{"compound": "TiNb₂N₃", "space_group": "Cmcm", "method": "GGA-PBEsol", "conventional cell volume [Å³]": 241.8, "number of atoms in the cell": 24, "volume per atom [Å³]": 10.08}
{"compound": "C₅H₈Cl₈N₆O₄P₆", "space_group": "P1̄", "method": "r2SCAN+rVV10", "conventional cell volume [Å³]": 1112, "number of formula units Z": 2}
{"compound": "magnesium monosulfide (MgS)", "space_group": "F4̄3m", "method": "PET-OMAD-S (machine-learned potential)", "conventional cell volume [Å³]": 180.4, "number of atoms in the cell": 8}
{"compound": "WMn", "space_group": "Pm-3m", "method": "MACE-MPA-0 (machine-learned potential)", "conventional cell volume [Å³]": 26.59, "number of atoms in the cell": 2, "volume per atom [Å³]": 13.29}
{"compound": "NaCl-type rubidium iodide", "method": "rev-vdW-DF2", "conventional cell volume [Å³]": 392.0, "number of atoms in the cell": 8}
{"compound": "In₃Ga₄AlP₈", "space_group": "Pm", "method": "GGA-PBEsol", "conventional cell volume [Å³]": 352.8, "number of atoms in the cell": 16, "volume per atom [Å³]": 22.05}
{"compound": "VMoP2", "space_group": "Imm2", "method": "r²SCAN", "conventional cell volume (8 atoms) [Å³]": 110.6}
{"compound": "Pt₂CuAl", "space_group": "I4/mmm", "method": "r2SCAN+rVV10", "conventional cell volume [Å³]": 109.0, "number of formula units Z": 2, "volume per atom [Å³]": 13.63}
{"compound": "double perovskite strontium cobalt tungstate", "space_group": "I4/m", "method": "GGA-PBEsol", "remark": "not the ground state", "conventional cell volume [Å³]": 241.1, "number of atoms in the cell": 20}
{"compound": "chalcopyrite AgGaS2", "space_group": "I-42d", "method": "rSCAN", "conventional cell volume [Å³]": 346.3, "number of atoms in the cell": 16, "volume per atom [Å³]": 21.64}
{"compound": "AlB₂N₃", "space_group": "Cmc2₁", "method": "GGA-PBEsol", "conventional cell volume [Å³]": 172.4, "number of formula units Z": 4, "volume per atom [Å³]": 7.182}
{"compound": "NbCoPb", "space_group": "F4̄3m", "method": "GGA-PBE", "conventional cell volume [Å³]": 224.2, "number of atoms in the cell": 12}